Task: estimate the r²SCAN result for Zr2B3 (Cmcm).
Answer: unit-cell volume (20 atoms) 231.4 Å³

Q: What does r²SCAN give for Cs<sub>2</sub>LaF<sub>5</sub> (#62)?
A: The volume of the unit cell is 697.0 Å³ and the number of formula units Z is 4.

Q: What does r2SCAN-L give for TaPt<sub>6</sub>Al (#123)?
A: The unit cell volume (Z = 1) is 124.3 Å³.

Q: What does r²SCAN give for rock-salt InN (#225)?
A: The volume of the unit cell is 101.4 Å³ and the number of atoms in the cell is 8.

Task: estimate the PET-OMat-S (machine-learned potential) result for Nb2FeGa3 (P63/mmc).
Answer: unit cell volume (12 atoms) 179.4 Å³

Q: What does LDA give for MgAgAs-type HfNiSn?
A: The cell volume V (Z = 4) is 213.4 Å³.

Task: estimate the SevenNet-0 (machine-learned potential) result for MnP-type NiGe.
Answer: cell volume (8 atoms) 109.2 Å³

Q: What does r²SCAN give for TlThF<sub>5</sub> (#2)?
A: The volume of the conventional unit cell is 237.6 Å³, the number of atoms in the cell is 14 and the volume per atom is 16.97 Å³.